First-principles data

PbO (plumbous oxide) (space group #198) by DFT-r2SCAN → cell volume (Z = 4) 158.0 Å³, volume per atom 19.75 Å³
W4Se7S (space group #8) by PET-OMat-S+D3(BJ) (machine-learned potential) → volume of the unit cell 472.7 Å³, number of formula units Z 2
intermetallic SrPt2Ag3 (space group #191) by DFT-r2SCAN → cell volume V (Z = 1) 121.1 Å³
RbBO2 (space group Fd-3m) by DFT-r2SCAN → cell volume 341.8 Å³, number of formula units Z 8, volume per atom 10.68 Å³